InGaAlSb3 (space group Pm) by r2SCAN meta-GGA => unit cell volume 373.2 Å³, number of formula units Z 2
MgZr3Pt2PdIn2 (space group Amm2, orthorhombic) by r2SCAN meta-GGA => unit cell volume 346.6 Å³, number of formula units Z 2
Bi7MoO8(NO3)8 (space group Cm, monoclinic) by r²SCAN+rVV10 => unit cell volume 1225 Å³, number of atoms in the cell 96
Ti3Co2PtGe3 (space group R32, rhombohedral) by PET-OMat-S (machine-learned potential) => unit cell volume (hexagonal axes, Z = 3) 387.7 Å³
ScAuTe2 (space group R-3m, rhombohedral) by OFR2 => unit cell volume (hexagonal axes) 380.1 Å³, number of formula units Z 3, volume per atom 31.68 Å³
In3SbAs2 (space group Imm2) by DFT (PBEsol) => unit cell volume (12 atoms) 363.0 Å³
AuAg2SnBi (space group P3m1, trigonal) by DFT (PBEsol) => unit cell volume 117.7 Å³, number of atoms in the cell 5
Sb2SSeTe (space group Pm) by PBE+D3(BJ) => unit cell volume (Z = 2) 273.0 Å³, volume per atom 27.30 Å³
PbCdSn2Se2S2 (space group C2/m, monoclinic) by MS-PBEl => unit cell volume 413.2 Å³, number of formula units Z 2, volume per atom 25.82 Å³
Ti2VC3 (space group I4/mmm) by PET-OMAD-S (machine-learned potential) => unit cell volume 113.8 Å³, number of formula units Z 2
YAuS2 (space group R-3m) by r²SCAN+rVV10 => unit cell volume (hexagonal axes) 248.5 Å³, number of formula units Z 3, volume per atom 20.71 Å³
VO2 (space group Fm-3m, cubic) by revPBE => unit cell volume 110.0 Å³, number of formula units Z 4, volume per atom 9.169 Å³
Cs2Te (space group P63/mmc, hexagonal) by PBE+D3 => unit cell volume (Z = 2) 297.4 Å³
NaYF4 (space group R-3m, rhombohedral) by PET-MAD-S 1.6 (machine-learned potential) => unit cell volume (hexagonal axes) 248.5 Å³, number of atoms in the cell 18, volume per atom 13.81 Å³
Zn2Cd3SSe4 (space group Imm2, orthorhombic) by r²SCANh => unit cell volume 509.7 Å³, number of atoms in the cell 20
B2AsSb (space group R3m, rhombohedral) by MACE-MPA-0+D3(BJ) (machine-learned potential) => unit cell volume (hexagonal axes, 12 atoms) 189.8 Å³
Mo2Ru4AgAl (space group R-3m, rhombohedral) by r²SCAN+SOC => unit cell volume (hexagonal axes, 24 atoms) 346.9 Å³, volume per atom 14.45 Å³
BeCd3Te4 (space group I-42m, tetragonal) by DFT (PBEsol) => unit cell volume (16 atoms) 490.5 Å³
Co3Be2Si (space group Fd-3m, cubic) by r2SCAN meta-GGA => unit cell volume (Z = 16) 946.6 Å³
Ta2BeSi (space group Amm2, orthorhombic) by DFT (PBEsol) => unit cell volume (Z = 2) 110.2 Å³
C8H14O4 (space group P21/c, monoclinic) by r²SCAN+rVV10 => unit cell volume (Z = 2) 452.4 Å³
NaCuCdS2 (space group P3m1) by r2SCAN meta-GGA => unit cell volume 100.1 Å³, number of formula units Z 1
Mg2CdZnTe4 (space group R3m) by DFT (PBEsol) => unit cell volume (hexagonal axes) 608.0 Å³, number of formula units Z 3
Ti2ZnN (space group C2/m, monoclinic) by r²SCAN+rVV10 => unit cell volume (Z = 2) 102.4 Å³, volume per atom 12.81 Å³
C4H10N16O8 (space group P-1, triclinic) by r²SCAN+rVV10 => unit cell volume (Z = 1) 350.7 Å³, volume per atom 9.230 Å³
Co2AlP (space group P4/mmm, tetragonal) by r2SCAN meta-GGA => unit cell volume 107.2 Å³, number of formula units Z 2
CoNi12Ag3 (space group P4/mmm, tetragonal) by r2SCAN meta-GGA => unit cell volume 188.0 Å³, number of atoms in the cell 16, volume per atom 11.75 Å³
LuCrRh6 (space group P4/mmm) by DFT-LDA => unit cell volume 110.8 Å³, number of atoms in the cell 8
GaAl5P6 (space group Pm, monoclinic) by DFT (PBEsol) => unit cell volume 245.0 Å³, number of formula units Z 1
Ta2VFe (space group P4/mmm, tetragonal) by DFT (PBEsol) => unit cell volume 57.93 Å³, number of formula units Z 1
RbVCl6 (space group C2/c, monoclinic) by r²SCAN+rVV10 => unit cell volume (Z = 4) 792.6 Å³, volume per atom 24.77 Å³
RuIr (space group P4/mmm, tetragonal) by DFT-LDA => unit cell volume 27.05 Å³, number of formula units Z 1